{"formula": "C2HgN2Se2", "sg": "P21/c", "xc": "vdW-DF3-opt2", "unit cell volume (Z = 2) [Å³]": 297.3, "volume per atom [Å³]": 21.23}
{"formula": "FeRh5Al4", "sg": "P4/mmm", "xc": "r2SCAN meta-GGA", "cell volume (Z = 1) [Å³]": 132.4, "volume per atom [Å³]": 13.24}
{"formula": "HfPdPb", "sg": "F-43m", "xc": "DFT (PBEsol)", "conventional cell volume (12 atoms) [Å³]": 257.4, "volume per atom [Å³]": 21.45}
{"formula": "Ti3Pb", "sg": "P63/mmc", "xc": "optB88-vdW", "cell volume (Z = 2) [Å³]": 147.9, "volume per atom [Å³]": 18.49}
{"formula": "SnTi2SSe5", "sg": "P3m1", "xc": "rev-vdW-DF2", "unit-cell volume (Z = 1) [Å³]": 204.8, "volume per atom [Å³]": 22.76}
{"formula": "CaHF", "sg": "Pmc21", "xc": "SevenNet-l3i5+D3(BJ) (machine-learned potential)", "cell volume V [Å³]": 143.7, "number of formula units Z": 4}
{"formula": "YZn5Sb", "sg": "P4/mmm", "xc": "SevenNet-0 (machine-learned potential)", "unit-cell volume (Z = 1) [Å³]": 144.5, "volume per atom [Å³]": 20.65}
{"formula": "La2Zr2O7 pyrochlore", "xc": "r2SCAN+SOC", "cell volume [Å³]": 1265, "number of atoms in the cell": 88}
{"formula": "YCrO4F", "sg": "C2/m", "xc": "r2SCAN meta-GGA", "cell volume (28 atoms) [Å³]": 418.0, "volume per atom [Å³]": 14.93}
{"formula": "GdMg11FeSi11O36", "sg": "Pm", "xc": "r2SCAN meta-GGA", "unit cell volume (60 atoms) [Å³]": 505.8}
{"formula": "GdAgOSe", "sg": "P4/nmm", "xc": "DFT (PBEsol)", "conventional cell volume (Z = 2) [Å³]": 143.0, "volume per atom [Å³]": 17.87}
{"formula": "TiNbMo2N4", "sg": "P-6m2", "xc": "MACE-MPA-0 (machine-learned potential)", "unit-cell volume (8 atoms) [Å³]": 81.76}
{"formula": "Ca2PbI6", "sg": "R-3m", "xc": "optB86b-vdW", "volume of the conventional unit cell (hexagonal axes) [Å³]": 1097, "number of atoms in the cell": 27}
{"formula": "Cd3MgO", "sg": "Pm-3m", "xc": "MACE-MPA-0 (machine-learned potential)", "unit-cell volume [Å³]": 78.69, "number of atoms in the cell": 5}
{"formula": "cotunnite-type BaBr2", "xc": "PBE0", "unit cell volume [Å³]": 418.3, "number of atoms in the cell": 12, "volume per atom [Å³]": 34.86}
{"formula": "Ti3IrPt2Si3", "sg": "P3m1", "xc": "DFT (PBEsol)", "volume of the unit cell (Z = 1) [Å³]": 151.0}